We ran r2SCAN meta-GGA on TiMg6O8 in Fm-3m, no. 225 and found that its mean static permittivity is 11.8, its mean polar phonon is 85 meV and its mean phonon is 49 meV.

We ran r2SCAN meta-GGA on ordered CdTe0.25Se0.75 in P-43m, no. 215 and found that its mean static permittivity is 10.2, its mean polar phonon is 24 meV and its mean phonon is 15 meV.